Computed values

- magnesium metatitanate (MgTiO3) [P-1]: r2SCAN average phonon frequency of the Mg atoms 335 1/cm, average phonon frequency of the Ti atoms 361 1/cm, average phonon frequency of the O atoms 451 1/cm